compound	space group	case	functional	remark	result
C$_{10}$H$_{11}$NO$_4$S	P$\bar{1}$, No. 2	-	r²SCAN+rVV10	-	mean electron effective mass 14.00 m_e
Ag$_2$GaAlTe$_4$	I$\bar{4}$, No. 82	Si incorporated on the Al sublattice, under the most favorable growth conditions for the defect	r²SCAN+rVV10 with HSE06 band edges	further charges may be stable	formation energy with Fermi level at valence band top (charge +1) -0.12 eV; formation energy with Fermi level at valence band top (charge 0) 1.17 eV; formation energy with Fermi level at valence band top (charge -1) 2.32 eV; formation energy with Fermi level at valence band top (charge -2) 4.46 eV